## MgZn2-type Ru2Sc
r²SCAN results
average linear thermal expansion coefficient at 300 K: 7.9 10⁻⁶/K
average linear thermal expansion coefficient between 300 and 1000 K: 8.4 10⁻⁶/K
direction-averaged linear thermal expansivity at 300 K from a full quasi-harmonic calculation: 8.3 10⁻⁶/K
electronic thermal expansion coefficient α_el: 0.1 10⁻⁶/K
thermodynamic Gruneisen parameter (300 K): 1.92
thermal pressure coefficient γ_V at 300 K: 4.8 MPa/K